Task: estimate the r²SCAN result for raspite (PbWO<sub>4</sub>).
Answer: hole Frohlich coupling 3.11, hole polaron binding 151 meV, hole polaron mass 2.0 m_e and mean longitudinal polar phonon 46 meV

Task: estimate the r²SCAN result for MgNb<sub>2</sub>O<sub>6</sub> (Pbcn, No. 60).
Answer: hole Frohlich coupling 4.72, hole polaron binding 404 meV and mean longitudinal polar phonon 80 meV

Task: estimate the r²SCAN result for BaTi<sub>6</sub>O<sub>13</sub> (P-1, No. 2).
Answer: hole Frohlich coupling 3.80, hole polaron binding 338 meV and mean longitudinal polar phonon 84 meV

Q: What does r²SCAN give for BaSrPdO<sub>3</sub> (C2/m, No. 12)?
A: The hole Frohlich coupling is 3.87, the hole polaron binding is 188 meV and the mean longitudinal polar phonon is 44 meV.

Task: estimate the r²SCAN result for Dy<sub>2</sub>TiO<sub>5</sub> (Pnma, No. 62).
Answer: hole Frohlich coupling 3.81, hole polaron binding 289 meV and mean longitudinal polar phonon 73 meV

Q: What does r2SCAN+rVV10 and r2SCAN give for Bi<sub>2</sub>Sn<sub>3</sub>Te<sub>6</sub> (R-3m, No. 166)?
A: The hole Frohlich coupling is 0.320, the hole polaron binding is 4.5 meV, the hole polaron mass is 0.19 m_e and the mean longitudinal polar phonon is 14 meV.

Task: estimate the r²SCAN result for Sr<sub>2</sub>Si<sub>5</sub>N<sub>8</sub> (Pmn2<sub>1</sub>, No. 31).
Answer: hole Frohlich coupling 3.14, hole polaron binding 204 meV, hole polaron mass 3.2 m_e and mean longitudinal polar phonon 62 meV

Q: What does r²SCAN give for PrPO4 (P21/c)?
A: The hole Frohlich coupling is 6.45 and the mean longitudinal polar phonon is 58 meV.

Task: estimate the r2SCAN+rVV10 and r2SCAN result for Zn<sub>2</sub>Sn<sub>2</sub>Sb<sub>3</sub>P (C2, No. 5).
Answer: hole Frohlich coupling 0.066, hole polaron binding 1.8 meV and mean longitudinal polar phonon 27 meV

Q: What does r²SCAN give for monoclinic NbBaF7 (P2_1/m)?
A: The hole Frohlich coupling is 14.4 and the mean longitudinal polar phonon is 39 meV.